Computed values

zinc-blende aluminum monophosphide (+3% uniaxial strain along [001]) was studied in DFT (PBE), where its static dielectric constant equals 10.5. Experiment gives unstrained AlP (zincblende, F-43m) a static permittivity of 9.8. KWO2N (Pmc21) was studied in r²SCAN+rVV10, where its static dielectric constant equals 22.3. Within r²SCAN+rVV10, Zr2Te4O11Cl2 (P-1, no. 2) is found to have a static dielectric constant of 16.4. MgZn3O4 (Pm-3m) was studied in DFT (PBE), where its static dielectric constant equals 23.0. ZnSnO2 (P4mm) was studied in PBE+D3(BJ), where its static dielectric constant equals 13.0. Within DFT (r2SCAN), Cs3AgO (P6_3/mmc, no. 194) is found to have a static dielectric constant of 10.0. Within DFT (r2SCAN), Li3TlCl6 (C2/m, no. 12) is found to have a static dielectric constant of 12.5. Cs2UZrO6 (Fm-3m, no. 225) was studied in DFT (LDA), where its static dielectric constant equals 39.3. Within DFT (r2SCAN), CsGa2F7 (P4/mmm, no. 123) is found to have a static dielectric constant of 6.8. Sr2HfGeO6 (Fm-3m, no. 225) was studied in DFT (PBEsol), where its static dielectric constant equals 30.6. LiScS2 (I41/amd) was studied in DFT (r2SCAN), where its static dielectric constant equals 23.6. Within DFT (PBE), TiSiC2 (P3m1, no. 156) (at 6 GPa) is found to have a static dielectric constant of 19.3. Within DFT (r2SCAN), cesium lanthanum double tungstate (R-3, no. 148) is found to have a static dielectric constant of 7.9. Within DFT (r2SCAN), Li2B4O7 (I41cd) is found to have a static dielectric constant of 6.2. In experiments on Li2B4O7 (I41cd), the static permittivity is 9.5 (single crystal, for (110)-<001> SAW cut). dilithium tetrafluoroberyllate (Pnma, no. 62) was studied in r²SCAN+rVV10, where its static dielectric constant equals 5.8. Within DFT (PBEsol), ordered Sc0.25Ga0.25Al0.5N (R3m, no. 160) is found to have a static dielectric constant of 32.1. Within DFT (PBE), sphalerite zinc telluride (remark: doubtful) is found to have a static dielectric constant of 11.9. When it is measured, the static permittivity is 10.1 (zincblende, single crystal). ThCr2Si2-type BaZn2P2 was studied in DFT (r2SCAN), where its static dielectric constant equals 29.8. Within DFT (r2SCAN), ordered KTa0.5Nb0.5O3 (Pm, no. 6) is found to have a static dielectric constant of 67.6. Experiment gives KTa0.5Nb0.5O3 (alloy) a static permittivity of 290 (at 12.5 GHz, 350 nm film on R-plane sapphire, resonant cavity). zinc-blende boron monophosphide (F-43m, no. 216) (+2.4% biaxial strain in the (001) plane, other dimensions held) was studied in DFT (PBE), where its static dielectric constant equals 9.3. Experiment gives unstrained BP (cubic, F-43m) a static permittivity of 11 (298 K). Within DFT (r2SCAN), ordered Cd0.25Hg0.25Zn0.5S (P3m1, no. 156) (remark: doubtful) is found to have a static dielectric constant of 10.9. SiAsCl (Pmn21) was studied in r²SCAN+rVV10, where its static dielectric constant equals 6.8. Ca2F3Cl (R3m, no. 160) was studied in DFT (PBEsol), where its static dielectric constant equals 7.4. Within DFT (r2SCAN), LiSr3SbO6 (R-3c, no. 167) is found to have a static dielectric constant of 14.1.